Simulation summary

[r2SCAN+rVV10] Pd5Mg4Sb4 (R3m, No. 160): net magnetic moment = 0.00 μB per atom
[r2SCAN+U+rVV10] Mo2K3Cl9 (P63/m, No. 176): net magnetic moment = 0.00 μB per atom
[r2SCAN+rVV10] Zn2GaO3(NO3) (Pbca): net magnetic moment = 0.00 μB per atom
[r2SCAN+U] HgCu3Ca2Ba2O8 (P4/mmm, No. 123): net magnetic moment = 0.00 μB per atom